First-principles data

With r2SCAN meta-GGA, we obtain for Ta₄Pt₂C₃ in P-3m1, #164 a formation energy of -0.62 eV per atom.